Calculated properties

According to PBEsol, GaZn2Zr [#123] has a volume of the unit cell of 64.17 Å³ and a number of atoms in the cell of 4. At the HSE03 level, Al4NAs3 [#38] shows a volume of the unit cell of 307.2 Å³ and a number of formula units Z of 2. According to HSE06, InB4N5 [#119] has a volume of the unit cell of 145.7 Å³, a number of formula units Z of 2 and a volume per atom of 7.285 Å³. At the PBE+D3 level, AlPS2Te2 [#5] shows a volume of the unit cell (12 atoms) of 363.7 Å³. According to HSE06, CdAg2SiTe4 [#7] has a volume of the unit cell of 508.3 Å³ and a number of formula units Z of 2. At the r2SCAN+U+rVV10 level, trirutile-type MoLi2F6 shows a volume of the unit cell of 195.1 Å³, a number of atoms in the cell of 18 and a volume per atom of 10.84 Å³. According to r2SCAN, SnPdRhY [#216] has a volume of the unit cell of 298.2 Å³ and a number of formula units Z of 4. According to SevenNet-0 (machine-learned potential), Pt3SrSi2 [#191] has a volume of the unit cell of 109.4 Å³ and a number of atoms in the cell of 6. At the LDA level, TlSiS3 [#162] shows a volume of the unit cell (Z = 2) of 213.1 Å³. According to PET-OMat-S (machine-learned potential), Mo4Pt [R-3m] has a volume of the unit cell (hexagonal axes) of 237.4 Å³, a number of formula units Z of 3 and a volume per atom of 15.82 Å³. At the r2SCAN level, CrPtRbF6 [#216] shows a volume of the unit cell of 562.7 Å³ and a number of formula units Z of 4. At the r2SCAN+rVV10 level, GdCa2NaTe4 [#139] shows a volume of the unit cell (Z = 2) of 504.3 Å³. According to HSE06, AlIn5P3Sb3 [#38] has a volume of the unit cell of 575.3 Å³ and a number of formula units Z of 2. At the r2SCAN+U+rVV10 level, NiCo2SnO6 [Pna21] shows a volume of the unit cell (40 atoms) of 416.4 Å³ and a volume per atom of 10.41 Å³. According to PET-OMat-S (machine-learned potential), Au6CuPd [#139] has a volume of the unit cell (Z = 2) of 270.1 Å³ and a volume per atom of 16.88 Å³. According to r2SCAN, AlGa2Ir2NiHf3 [#38] has a volume of the unit cell of 293.2 Å³ and a number of formula units Z of 2. At the HSE06 level, MnWO4 [P2/c] shows a volume of the unit cell of 139.1 Å³ and a number of atoms in the cell of 12. According to BEEF-vdW, NiK4Sb2S8 [#2] has a volume of the unit cell (Z = 1) of 456.9 Å³. According to GFN1-xTB (tight binding), zinc-blende AlP [#216] has a volume of the unit cell (8 atoms) of 172.0 Å³. At the HSE12s level, Ga4InSb5 [#160] shows a volume of the unit cell (hexagonal axes) of 902.4 Å³ and a number of formula units Z of 3. At the r2SCAN level, Al2W3Mo2Ta [#5] shows a volume of the unit cell of 249.8 Å³ and a number of formula units Z of 2. At the PET-MAD-S 1.6+D3(BJ) (machine-learned potential) level, BaSr2TaN3 [Amm2] shows a volume of the unit cell of 577.6 Å³, a number of formula units Z of 4 and a volume per atom of 20.63 Å³. At the r2SCANh level, CuNa2As [#63] shows a volume of the unit cell of 331.6 Å³ and a number of formula units Z of 4. At the SCAN level, ordered Ba0.5Sr0.5GeO3 [#225] shows a volume of the unit cell of 463.5 Å³ and a number of atoms in the cell of 40. At the SevenNet-0 (machine-learned potential) level, SnCu2TeS2 [#9] shows a volume of the unit cell of 557.0 Å³, a number of formula units Z of 4 and a volume per atom of 23.21 Å³. According to MACE-MPA-0 (machine-learned potential), V2Cr3 [I4/mmm] has a volume of the unit cell (10 atoms) of 123.7 Å³ and a volume per atom of 12.37 Å³. At the PBEsol level, MnP-type WP shows a volume of the unit cell of 114.4 Å³ and a number of formula units Z of 4. According to rVV10, Mo2TaS3Se3 [#8] has a volume of the unit cell (Z = 2) of 365.8 Å³ and a volume per atom of 20.32 Å³. According to PBE, MnGeTe3 [#148] has a volume of the unit cell (hexagonal axes) of 876.9 Å³, a number of formula units Z of 6 and a volume per atom of 29.23 Å³. According to r2SCAN, AlTi3O6 [Pna21] has a volume of the unit cell of 420.8 Å³ and a number of atoms in the cell of 40. At the PET-OMat-S (machine-learned potential) level, Ru3Ta2 [#139] shows a volume of the unit cell of 158.8 Å³, a number of atoms in the cell of 10 and a volume per atom of 15.88 Å³. At the SCAN level, InNiSb [F-43m] shows a volume of the unit cell (12 atoms) of 236.6 Å³.